Simulation summary

crystal  space group  theory  unit cell volume (12 atoms) [Å³]  volume per atom [Å³]
NbO2  Pa-3  rVV10  133.4  11.12